Simulation summary

crystal, space group, functional, colour CIELAB (L*), colour CIELAB (a*), colour CIELAB (b*), colour CIELAB (C*)
Sc2RuZn3, P63/mmc, r²SCAN, 80, 0.00, 1, 1
CuAu₆Ga₂, C2/m, r²SCAN, 88, 0.00, 8, 8